At the r²SCAN level, Ir4Zn5Ga (C2/m) shows a plasma frequency of 4.50 eV, a Fermi-surface rms average of v_F of 6.81 ×10⁵ m/s, a ρλ of 18.2 ×10⁻¹⁶ Ω m², a smallest principal plasma frequency of 4.12 eV, a highest plasma frequency ω_p in any direction of 5.06 eV and a resistivity–mean free path product along the best axis of 14.8 ×10⁻¹⁶ Ω m².
According to r²SCAN with HSE06 band edges, interstitial In in RbIn5S8 (C2/m) (in the growth that favours it most) (remark: further charges may be stable) has an E_form (E_F at midgap) of 0.12 eV.
At the r²SCAN level, Sc2MnCuC (P4/mmm) shows a N_3d(E_F) of Sc in states/(eV·Sc atom) of 0.47, a N_3d(E_F) of Mn in states/(eV·Mn atom) of 0.24, a N_3d(E_F) of Cu in states/(eV·Cu atom) of 0.10 and a N_2p(E_F) of C in states/(eV·C atom) of 0.051.
According to r²SCAN, the GdB2–AlGaN2(10-10) interface has an interfacial energy of 0.94 J/m^2.
At the r²SCAN+U+rVV10 level, Hg3MnBr8 (R-3m) shows a MFA critical temperature T_c of 2.0 K and a Weiss temperature θ_W of -6.0 K.
According to r²SCAN, CaGeP (P4/nmm) has an occupation n_4s per Ge atom of 1.6, a centre of gravity of the occupied Ge 4s states with respect to the Fermi energy of -8.35 eV, an occupation n_4p per Ge atom of 2.6, an occupation n_3p per P atom of 4.4 and a centre of gravity of the occupied P 3p states with respect to the Fermi energy of -2.44 eV.
At the r²SCAN+rVV10 level, tetragonal BiOCl shows a conduction-band effective mass parallel to the ab plane of 0.31 mₑ and an electron effective mass along [001] of 0.58 mₑ.
At the r²SCAN level, VFeCu (Cmcm) shows a mean atoms-in-molecules (AIM) charge on V of 0.88 e, a mean atoms-in-molecules (AIM) charge on Fe of -0.51 e and a mean atoms-in-molecules (AIM) charge on Cu of -0.37 e.